Calculated properties

r2SCAN meta-GGA gives AgAu₂CaIn₃Y₂ (space group #8) a unit-cell volume (Z = 4) of 831.0 Å³ and a volume per atom of 23.08 Å³.
PBE+rVV10L predicts that PZnZr (space group #189) has a unit-cell volume (9 atoms) of 144.9 Å³.
DFT (PBEsol) gives BiSb₂Y₃ (space group #164) a unit-cell volume of 350.2 Å³ and a number of formula units Z of 2.
DFT (PBEsol) gives cubic LAO (space group #221) a unit-cell volume (5 atoms) of 53.65 Å³.
r2SCAN meta-GGA predicts that N₅Ta₃VZr (space group #156) has a unit-cell volume of 106.3 Å³ and a number of atoms in the cell of 10.
DFT (PBEsol) gives Hg₄Pb₃S₄Sn (space group #156) a unit-cell volume of 314.1 Å³ and a number of formula units Z of 1.
r2SCAN meta-GGA predicts that CuNi₄Sb (space group #12) has a unit-cell volume of 144.5 Å³ and a number of formula units Z of 2.
r2SCAN meta-GGA gives GaGe (space group #44) a unit-cell volume of 85.56 Å³, a number of formula units Z of 2 and a volume per atom of 21.39 Å³.
r2SCAN meta-GGA predicts that cubic perovskite BTO has a unit-cell volume of 63.72 Å³, a number of formula units Z of 1 and a volume per atom of 12.74 Å³.
PET-OMat-S (machine-learned potential) gives Ga₄HfTa (space group #47) a unit-cell volume of 103.8 Å³ and a number of formula units Z of 1.
r2SCAN meta-GGA gives 1:2 ordered perovskite barium magnesium tantalate a unit-cell volume (Z = 1) of 205.5 Å³.
r2SCAN meta-GGA gives Cu₃O₁₀V₂Zn₂ (space group #164) a unit-cell volume (Z = 1) of 295.8 Å³.
DFT (PBEsol) gives AgOSeY (space group #166) a unit-cell volume (hexagonal axes, 24 atoms) of 433.3 Å³.
DFT (PBE) gives As₄Be₃LaY (space group #187) a unit-cell volume of 208.8 Å³ and a number of formula units Z of 1.
DFT (PBEsol) predicts that ZrPd2Cd (space group Fm-3m) has a unit-cell volume (Z = 4) of 275.3 Å³.
r2SCAN+rVV10 predicts that C₁₅H₁₁MnN₁₂ (space group #2) has a unit-cell volume (78 atoms) of 816.7 Å³ and a volume per atom of 10.47 Å³.
PET-OMAD-S+D3(BJ) (machine-learned potential) predicts that AlGaN₂ (space group #156) has a unit-cell volume of 42.96 Å³ and a number of atoms in the cell of 4.
DFT (PBEsol) gives Cu₃Na₂P₂Rb (space group #166) a unit-cell volume (hexagonal axes, Z = 3) of 478.1 Å³.
MACE-MPA-0 (machine-learned potential) gives AlNi₂Si (space group #123) a unit-cell volume of 45.86 Å³, a number of atoms in the cell of 4 and a volume per atom of 11.47 Å³.
PET-OMat-S (machine-learned potential) gives Mg2HgS2Te (space group Cmc21) a unit-cell volume of 657.1 Å³ and a number of formula units Z of 4.
r2SCAN+D4 gives GeHf₂Te₂ (space group #166) a unit-cell volume (hexagonal axes, 15 atoms) of 389.7 Å³.
DFT (PBEsol) predicts that zinc-blende SiGe (space group F-43m) has a unit-cell volume of 171.6 Å³, a number of atoms in the cell of 8 and a volume per atom of 21.45 Å³.
r2SCAN meta-GGA gives Al₃RuSc₃Sn₂ (space group #189) a unit-cell volume (Z = 1) of 176.3 Å³.
r2SCAN meta-GGA predicts that magnesium orthogermanate (space group #12) has a unit-cell volume (Z = 2) of 137.9 Å³.
r2SCAN meta-GGA predicts that MgRh₂S₄ (space group #227) has a unit-cell volume of 1033 Å³ and a number of atoms in the cell of 56.
r2SCAN meta-GGA predicts that F₃Li₃MoO₃ (space group #146) has a unit-cell volume (hexagonal axes) of 305.1 Å³ and a number of formula units Z of 3.
r2SCAN meta-GGA predicts that FeOPdTe (space group #129) has a unit-cell volume of 135.2 Å³ and a number of formula units Z of 2.
r2SCAN meta-GGA gives AgAlZr₂ (space group #139) a unit-cell volume of 156.6 Å³ and a number of atoms in the cell of 8.
DFT (PBEsol) predicts that B₄NiNp (space group #55) has a unit-cell volume (Z = 4) of 222.2 Å³.
SevenNet-0 (machine-learned potential) gives AlGa₃O₁₄Sn₄ (space group #1) a unit-cell volume of 308.0 Å³ and a number of formula units Z of 1.
DFT-LDA predicts that AgCu₂ (space group #140) has a unit-cell volume of 169.5 Å³ and a number of formula units Z of 4.
r2SCAN meta-GGA predicts that OSn₂Ti₆ (space group #164) has a unit-cell volume of 144.3 Å³ and a number of atoms in the cell of 9.